| Compound | Space group | Theory | Remark | Result |
|---|---|---|---|---|
| Hf2CN | P4/nmm | GAM | - | unit-cell volume (8 atoms) 96.54 Å³ |
| monoclinic Sc2GaO6B | P2_1/m, #11 | GGA-PBEsol | - | unit cell volume 228.4 Å³; number of formula units Z 2 |
| orthorhombic Zr2SiGeTeSe | Pmm2, #25 | SG4 | doubtful: it relaxed to a cell whose proportions differ from the given one's by over 8% | volume of the conventional unit cell 117.3 Å³; number of formula units Z 1 |
| tetragonal RhCaH2 | P4/mmm, #123 | r²SCAN | - | conventional cell volume (Z = 1) 45.68 Å³ |
| orthorhombic Ir4Os3Ru3Re2 | Amm2, #38 | r²SCAN | - | cell volume (24 atoms) 336.0 Å³ |
| monoclinic AlGa3As3Sb | Cm, #8 | PET-OMat-S+D3(BJ) (machine-learned potential) | - | volume of the conventional unit cell 389.0 Å³; number of formula units Z 2 |
| tetragonal NbVInO6 | P4_2nm, #102 | PBE+U | - | cell volume V 214.9 Å³; number of atoms in the cell 18 |
| rhombohedral InHgPS | R3m, #160 | TM | - | cell volume V (hexagonal axes, 12 atoms) 307.3 Å³ |